{"formula": "tetragonal AcScO₂Se", "sg": "P4mm, No. 99", "xc": "r2SCAN shifted to the HSE06 gap", "direct absorption edge (α = 1 μm⁻¹) [eV]": 4.70, "theoretical blueshift of the absorption onset from the bandgap [eV]": 0.99, "direct absorption edge (α = 10 μm⁻¹) [eV]": 4.98, "direct contribution to the absorption coefficient at 589 nm [per μm]": 0.00, "theoretical maximum power conversion efficiency of a 0.5 μm thick solar cell from direct absorption [%]": 0.0}
{"formula": "triclinic C₁₄H₁₁NO₃S", "sg": "P1̄, No. 2", "xc": "r2SCAN+rVV10 shifted to the HSE06 gap", "direct absorption edge (α = 1 μm⁻¹) [eV]": 3.45, "theoretical blueshift of the absorption onset from the bandgap [eV]": 0.08, "direct absorption edge (α = 10 μm⁻¹) [eV]": 3.96, "direct contribution to the absorption coefficient at 589 nm [per μm]": 0.00, "theoretical maximum power conversion efficiency of a 0.5 μm thick solar cell from direct absorption [%]": 1.0}
{"formula": "rhombohedral CsRbV₂Br₈", "sg": "R3̄, No. 148", "xc": "r2SCAN+U+rVV10 shifted to the HSE06 gap", "direct absorption edge (α = 1 μm⁻¹) [eV]": 3.27, "theoretical blueshift of the absorption onset from the bandgap [eV]": 0.05, "direct absorption edge (α = 10 μm⁻¹) [eV]": 3.37, "direct contribution to the absorption coefficient at 589 nm [per μm]": 0.00, "theoretical maximum power conversion efficiency of a 0.5 μm thick solar cell from direct absorption [%]": 2.1}
{"formula": "monoclinic LiCdCoF₆", "sg": "C2/c, No. 15", "xc": "r2SCAN+U shifted to the HSE06 gap", "direct absorption edge (α = 1 μm⁻¹) [eV]": 3.94, "theoretical blueshift of the absorption onset from the bandgap [eV]": 0.08, "direct absorption edge (α = 10 μm⁻¹) [eV]": 4.99, "direct contribution to the absorption coefficient at 589 nm [per μm]": 0.00, "theoretical maximum power conversion efficiency of a 0.5 μm thick solar cell from direct absorption [%]": 0.0}
{"formula": "monoclinic C₁₃H₁₂O₂S₂", "sg": "P2₁, No. 4", "xc": "r2SCAN+rVV10 shifted to the HSE06 gap", "direct absorption edge (α = 1 μm⁻¹) [eV]": 3.58, "theoretical blueshift of the absorption onset from the bandgap [eV]": 0.00, "direct absorption edge (α = 10 μm⁻¹) [eV]": 3.58, "direct contribution to the absorption coefficient at 589 nm [per μm]": 0.00, "theoretical maximum power conversion efficiency of a 0.5 μm thick solar cell from direct absorption [%]": 1.0}
{"formula": "monoclinic SrBi₂Mo₄O₁₆", "sg": "C2/c, No. 15", "xc": "r2SCAN shifted to the HSE06 gap", "direct absorption edge (α = 1 μm⁻¹) [eV]": 3.96, "theoretical blueshift of the absorption onset from the bandgap [eV]": 0.01, "direct absorption edge (α = 10 μm⁻¹) [eV]": 4.00, "direct contribution to the absorption coefficient at 589 nm [per μm]": 0.00, "theoretical maximum power conversion efficiency of a 0.5 μm thick solar cell from direct absorption [%]": 0.0}
{"formula": "tetragonal NaLi₂TlI₄", "sg": "I4̄2m, No. 121", "xc": "r2SCAN+rVV10 shifted to the HSE06 gap", "direct absorption edge (α = 1 μm⁻¹) [eV]": 4.19, "theoretical blueshift of the absorption onset from the bandgap [eV]": 0.23, "direct absorption edge (α = 10 μm⁻¹) [eV]": 4.23, "direct contribution to the absorption coefficient at 589 nm [per μm]": 0.00, "theoretical maximum power conversion efficiency of a 0.5 μm thick solar cell from direct absorption [%]": 0.0}
{"formula": "trigonal TiP₂H₈Br₆", "sg": "P3̄m1, No. 164", "xc": "r2SCAN+rVV10 shifted to the HSE06 gap", "direct absorption edge (α = 1 μm⁻¹) [eV]": 2.87, "theoretical blueshift of the absorption onset from the bandgap [eV]": 0.11, "direct absorption edge (α = 10 μm⁻¹) [eV]": 3.01, "direct contribution to the absorption coefficient at 589 nm [per μm]": 0.00, "theoretical maximum power conversion efficiency of a 0.5 μm thick solar cell from direct absorption [%]": 6.0}
{"formula": "trigonal Gd₂H₂I₃Cl", "sg": "P3m1, No. 156", "xc": "r2SCAN+rVV10 shifted to the HSE06 gap", "direct absorption edge (α = 1 μm⁻¹) [eV]": 4.41, "theoretical blueshift of the absorption onset from the bandgap [eV]": 0.41, "direct absorption edge (α = 10 μm⁻¹) [eV]": 4.79, "direct contribution to the absorption coefficient at 589 nm [per μm]": 0.00, "theoretical maximum power conversion efficiency of a 0.5 μm thick solar cell from direct absorption [%]": 0.0}
{"formula": "Ra3Mn2O8", "sg": "R-3m", "xc": "r2SCAN+U shifted to the HSE06 gap", "direct absorption edge (α = 1 μm⁻¹) [eV]": 3.54, "theoretical blueshift of the absorption onset from the bandgap [eV]": 0.04, "direct absorption edge (α = 10 μm⁻¹) [eV]": 3.81, "direct contribution to the absorption coefficient at 589 nm [per μm]": 0.00, "theoretical maximum power conversion efficiency of a 0.5 μm thick solar cell from direct absorption [%]": 1.1}
{"formula": "TlLa2ScO6", "sg": "P21/c", "xc": "r2SCAN shifted to the HSE06 gap", "direct absorption edge (α = 1 μm⁻¹) [eV]": 4.73, "theoretical blueshift of the absorption onset from the bandgap [eV]": 0.52, "direct absorption edge (α = 10 μm⁻¹) [eV]": 4.89, "direct contribution to the absorption coefficient at 589 nm [per μm]": 0.00, "theoretical maximum power conversion efficiency of a 0.5 μm thick solar cell from direct absorption [%]": 0.0}
{"formula": "CsNaReH9", "sg": "Pnma", "xc": "r2SCAN shifted to the HSE06 gap", "direct absorption edge (α = 1 μm⁻¹) [eV]": 6.42, "theoretical blueshift of the absorption onset from the bandgap [eV]": 0.17, "direct absorption edge (α = 10 μm⁻¹) [eV]": 6.77, "direct contribution to the absorption coefficient at 589 nm [per μm]": 0.00, "theoretical maximum power conversion efficiency of a 0.5 μm thick solar cell from direct absorption [%]": 0.0}